We ran DFT-r2SCAN on TiVAl6 [P4/mmm] and found that its color coordinate L* is 79, its color coordinate a* is -4, its b* is 1 and its C*ab is 4.
When tin ditelluride [P-3m1] is calculated with r²SCAN+rVV10, the Sn 5s PDOS per atom integrated over occupied states is 1.4, the band center ε_5s − EF of occupied Sn states is -7.56 eV, the Sn 5p PDOS per atom integrated over occupied states is 2.3, the Te 5s PDOS per atom integrated over occupied states is 1.8, the band center ε_5s − EF of occupied Te states is -10.75 eV and the Te 5p PDOS per atom integrated over occupied states is 4.2.
When InGaAs2(112) [zincblende (110)] grown on rhombohedral MoS2(0001) is calculated with r²SCAN+rVV10, the W_sep is 0.25 J/m2, the shortest interatomic distance across the interface is 3.28 Å and the interface dipole Δ is -0.13 eV.
When Ge3SnTe4 [R-3m] is calculated with DFT-r2SCAN, the minimum optical phonon frequency ω_min at the Γ point (imaginary modes negative) is -97.56 1/cm.
When La3Ga4Cl [I4/mcm] is calculated with DFT-r2SCAN, the first-neighbor distance r(Ga–Ga) is 2.60 Å and the closest La–Cl contact distance is 2.85 Å.
We ran r²SCAN+D3(BJ) on Ga2SeS [P2_1/m] and found that its atomic volume is 23.1 Å³ per atom.
When Ir2PdZn9 [P4/mmm] is calculated with DFT-r2SCAN, the color coordinate L* is 80, the color coordinate a* is 7, the b* is 16 and the C*ab is 17.
When a neutral oxygen vacancy defect in SnIrO4 [P2_1/c] (O-rich limit) is calculated with DFT-r2SCAN, the defect formation enthalpy ΔHf is 4.06 eV.
We ran PBEsol+DMFT on cupric oxide [R3m] and found that its largest long-lived d-shell local moment in the paramagnetic state is 0.937 μB and its maximum short-time (τ = 0) d-shell moment is 0.973 μB.
We ran r²SCAN+rVV10 on Na2PbPuCl8 [P2/m] and found that its energy above hull (E_hull) is 51 meV per atom, its cohesive energy of the solid is 3.56 eV per atom, its theoretical density is 3.83 g/cm^3 and its energy of formation including the spin-orbit interaction is -1.907 eV per atom.
We ran DFT-r2SCAN on ZnGaAlSe4 [I-4] and found that its refractive index for light polarized perpendicular to the c axis is 2.492 and its refractive index for polarisation parallel to the c-axis is 2.482.
When RbAgSbCl6 [P312] is calculated with r²SCAN+rVV10, the Sb 5p PDOS per atom integrated over occupied states is 2.0, the Cl 3p PDOS per atom integrated over occupied states is 5.5 and the centroid of the occupied Cl 3p PDOS (E_VBM = 0) is -2.83 eV.